First-principles data

crystal; space group; functional; remark; result
Cu3VTe3S; R3m; r2SCAN; signs depend on the cell's orientation; "ions' part of the Pockels coefficient (r33) -0.45 pm/V; ions' part of the Pockels coefficient (r22) 0.44 pm/V; ions' part of the Pockels coefficient (r13) 0.61 pm/V; ions' part of the Pockels coefficient (r51) 0.02 pm/V"
barium tin oxide (BaSn3O4); P-62c; r2SCAN; signs depend on the cell's orientation; ions' part of the Pockels coefficient (r11) -2.47 pm/V
scandium indium sulfide (Sc3InS6); R3; r2SCAN; signs depend on the cell's orientation; "ions' part of the Pockels coefficient (r33) 0.35 pm/V; ions' part of the Pockels coefficient (r51) 0.70 pm/V; ions' part of the Pockels coefficient (r22) 0.11 pm/V; ions' part of the Pockels coefficient (r11) 0.49 pm/V; ions' part of the Pockels coefficient (r41) 0.13 pm/V; ions' part of the Pockels coefficient (r13) -0.16 pm/V"